First-principles data

Compound	Theory	Energy relative to the initial configuration [eV]
Al2O3: α-Al2O3 with 1 C and 1 H added, and 1 Al and 2 O removed, in charge state +2, structure b57cae	PBEsol	-0.21
Si: the Si(001) surface with 1 Br, 1 Cl, 1 Si and 1 H added, structure ca708f	PBEsol	-0.11
GaN: GaN with 2 C and 1 Si added, and 1 Ga and 1 N removed, in charge state +2, structure 86bca1	PBEsol	-1.31
HfO2: monoclinic HfO2 with 3 H added, in charge state +1, structure ceb33f	PBEsol	-0.76